Calculated properties

Crystal  Space group  Theory  Volume [Å³ per atom]
monoclinic strontium tin bromide Sr5SnBr6  #12  r2SCAN+rVV10  38